DFT (r2SCAN) gives HfV₂Al₄ in I4/mmm, #139 an energy of formation of -0.42 eV per atom.

EAM (force field) gives Ti2ZrMo2 in R-3m a volume of 17.5 Å³ per atom.

r²SCAN + SOC predicts that BaSrAs6 in Cm (remark: The undoped crystal's own electrons and holes change the coefficient by 10 μV/K or more up to 10²⁰ per cm³ at 300 K, up to 10²⁰ at 600 K and up to 10²⁰ at 900 K, and the second set's often at heavier doping and lower temperature too. Those values, of which some even have their sign reversed, hang on the overlap, and on giving electrons and holes the same relaxation time. r2SCAN can close a real gap. HSE06 gives these bands a gap of 0.03 eV) has a undoped conductivity over relaxation time (300 K) of 17 ×10¹⁸ per Ω m s, a undoped conductivity over relaxation time (600 K) of 20 ×10¹⁸ per Ω m s and a undoped conductivity over relaxation time (900 K) of 25 ×10¹⁸ per Ω m s.

r²SCAN+rVV10 gives MgHgTe₂ in Pmn2₁, #31 (300 K) a lattice thermal conductivity of 0.84 W/(m K), an isotopically pure lattice thermal conductivity of 0.85 W/(m K), a lattice thermal conductivity in 100 nm grains of 0.57 W/(m K), a lattice thermal diffusivity of 0.72 mm²/s, an isochoric heat capacity of 1.17 MJ/(m³ K) and a heat capacity weighted anharmonic linewidth percent of frequency of 5.2.

r²SCAN+rVV10 with dielectric-dependent hybrid r²SCAN band edges gives F-43m InP(110) on F-43m InAs(110) (remark: this method missed its lab check) a conduction offset (film less substrate) of 0.77 eV. Measurements on the interface of InP with InAs find a conduction band offset of 0.5 eV (InP's edge is the higher).

DFT (r2SCAN) gives LaYCo₄B₄ in P4/mmm, #123 a resistivity times mean free path along worst axis of 19.6 ×10⁻¹⁶ Ω m².

DFT (r2SCAN) predicts that Ti₄Nb₃Sn in Im3̄m, #229 has a net moment of 0.00 μB per atom.

r²SCAN+rVV10 gives moncheite (platinum ditelluride) a net moment of 0.00 μB per atom.

DFT (PBEsol) gives Cu₄ZnHgGe₂S₂Se₆ in Cm, #8 ((001) plane strained biaxially by +3%, remaining dimensions unchanged) an energy relative to the unstrained cell of 17.58 meV/atom and a mean in-plane stress, positive in tension of 4.207 GPa.

DFT (r2SCAN) gives Sc7In3N2 in Cmmm a rms displacement at 298 K (Sc, a) of 0.073 Å, a rms displacement at 298 K (Sc, b) of 0.074 Å, a rms displacement at 298 K (Sc, c) of 0.075 Å, a rms displacement at 298 K (In, a) of 0.081 Å, a rms displacement at 298 K (In, b) of 0.082 Å and a rms displacement at 298 K (In, c) of 0.074 Å.

r²SCAN+rVV10 with HSE06 band edges gives the tetragonal PbTiO₃(100)/cubic TiCoSb(110) heterojunction a valence offset (film less substrate) of -1.85 eV and a conduction offset (film less substrate) of -0.40 eV.

DFT (r2SCAN) gives Ba8Bi10O27 in R-3 a shear modulus of 45.5 GPa, a Young's modulus of 119 GPa, a Poisson ratio of 0.31, a density of 8.02 g/cm³ and a hydrostatic bulk modulus of 102 GPa.

derived from the RPA on the spins' coupling (on r²SCAN+U's orbitals) predicts that CsFeO₂ in Ima2, #46 has a lead of the best antiparallel order over parallel spins by the RPA of 345 meV per magnetic atom.

DFT (r2SCAN) predicts that Li3Ag2Ge3 in Pn-3m has a mean Bader basin volume (Li) of 3.7 Å³, a mean Bader basin volume (Ag) of 22.6 Å³ and a mean Bader basin volume (Ge) of 24.5 Å³.

DFT (r2SCAN) predicts that YMg3Ni8 in R3m has an energy of formation of -0.24 eV per atom.

DFT (r2SCAN) gives ruthenium-99 Mössbauer spectra of Sr₂GdRuO₆ in C2/m, #12 an isomer shift against Ru metal (Ru) of 0.08 mm/s, a quadrupole coupling (Ru) of 0.06 mm/s, a field gradient Vzz (Ru) of 0.75 ×10²¹ V/m² and a field gradient's asymmetry (Ru) of 0.43.

r²SCAN + SOC predicts that electrons in the conduction band of hexagonal yttrium sesquioxide in P3̄m1, #164 has a Seebeck coefficient at 600 K (doping 1e+18 per cm³) of -623 μV/K, a Seebeck coefficient at 600 K (doping 1e+19 per cm³) of -425 μV/K, a Seebeck coefficient at 600 K (doping 1e+20 per cm³) of -234 μV/K and a Seebeck coefficient at 600 K (doping 1e+21 per cm³) of -99 μV/K.

DFT (r2SCAN) gives NaPb3 in Pm-3m an electrons per atom (filled shells, Pb 6s) of 1.8, a band centre from the Fermi level (filled shells, Pb 6s) of -8.26 eV, an electrons per atom (filled shells, Pb 6p) of 2.4 and a band centre from the Fermi level (filled shells, Pb 6p) of -2.27 eV.

DFT (r2SCAN) predicts that LaIr in Cmcm, #63 has a mean interband ε2 from 800 to 2500 nm of 41.

DFT (r2SCAN) predicts that Cs3Na2Ti8O18 in Cm has a net moment of 0.03 μB per atom.

DFT (r2SCAN) predicts that LaRh₂Zn₂B in P4/mmm, #123 has a nearest neighbours (Rh–B) of 2.07 Å, a nearest neighbours (Rh–Zn) of 2.60 Å and a nearest neighbours (La–B) of 2.88 Å.

DFT (r2SCAN) predicts that Ca4SeS3 in P2/c (at 600 K) has a cubic forces at classical thermal displacements percent of harmonic of 24 and a four phonon percent of heat carrying phonons scattering of 13.

DFT (r2SCAN) gives Ba4P2O in P21/c a Debye mean of the sound speeds of 2.32 km/s, a highest sound speed in any direction of 4.01 km/s, a lowest sound speed in any direction of 1.71 km/s, an acoustic impedance of a polycrystal of 17.8 MRayl and a least lattice thermal conductivity at 300 K by Cahill's model of 0.43 W/(m K).

PBEsol+DMFT predicts that Ni2SnIn in P4/mmm has a largest lasting moment of a d shell in the paramagnet of 0.031 μB, a largest instantaneous moment of a d shell of 0.919 μB and a mass enhancement of the quasiparticles of 1.182.

DFT (r2SCAN) predicts that Sr₂BiF₂ in I4/mmm, #139 has a width of hyperbolic range of 2.22 eV and a mean interband ε2 from 800 to 2500 nm of 0.11.

hybrid DFT (HSE06) predicts that a neutral La vacancy in MgLa2Pd3As4 in P-4m2 (40-atom cell, from the pure elements) (remark: doubtful: it includes the strain energy of another functional's geometry) has a defect formation energy of 4.21 eV.

r²SCAN+rVV10 gives Cs₂RbInSb₂ in Ibam, #72 an energy above hull of 0.0 meV/atom, a cohesive energy of 2.38 eV/atom, a density of 4.47 g/cm³ and a formation energy with spin-orbit coupling of -0.614 eV/atom.

Boltzmann equation in PET-MAD, on a structure that the potential relaxed and DFT didn't predicts that Cs3LiAg2Si3Te9 in P213 (temperature: 300) has a mean lattice thermal conductivity at 300 K by the Boltzmann equation in a learned potential of 0.16 W/(m K), a lattice thermal conductivity in its best direction at 300 K by the Boltzmann equation in a learned potential of 0.16 W/(m K), a lattice thermal conductivity in its worst direction at 300 K by the Boltzmann equation in a learned potential of 0.16 W/(m K), a ratio of the best direction's lattice thermal conductivity to the worst's at 300 K by the Boltzmann equation in a learned potential of 1.00, a mean lattice thermal conductivity with one isotope of each element at 300 K by the Boltzmann equation in a learned potential of 0.16 W/(m K) and a mean width of the phonons, as a share of their frequency, at 300 K by the Boltzmann equation in a learned potential of 6.02 %.

DFT (PBEsol) predicts that FePt₂Co in Pmmm, #47 has a net moment of 1.37 μB per atom.

DFT (r2SCAN) gives TaPd9Al2 in P4/mmm a mean Bader charge (Ta) of 1.64 e, a mean Bader charge (Pd) of -0.55 e and a mean Bader charge (Al) of 1.66 e.

DFT (r2SCAN) gives BiAm₃O₃ in C2/m, #12 a states at Fermi level with spin-orbit coupling of 0.76 per eV per atom.

DFT (r2SCAN) gives Na4PaNp3N8 in R-3m a mean Bader charge (Na) of 0.84 e, a mean Bader charge (Pa) of 2.50 e, a mean Bader charge (Np) of 2.20 e and a mean Bader charge (N) of -1.56 e.